When non-crystalline Si0.49B0.21Sr0.15Ti0.15O1.745 is calculated with r2SCAN with HSE06's shift (remark: a learned potential made the glass), the calculated E_Tauc is 4.74 eV and the refractive index (633 nm) is 1.642.
We ran r²SCAN on BaIrP(110) (P2_13, #198) (outermost layer Ba, subsurface BaIrP) and found that its direction-averaged surface stress (tensile positive) is 0.8 N/m.